Simulation summary

KNa2YSi6O15 [Imma], O vacancy, site 8h at 0 0.12 0.41 | HSE06 (remark: further charges may be stable) | transition level above valence band (+2/0): 3.51 eV | transition level below conduction band (+2/0): 3.20 eV
La2AgInSe5 [No. 36] | r²SCAN+rVV10 | mean electron effective mass: 0.35 electron masses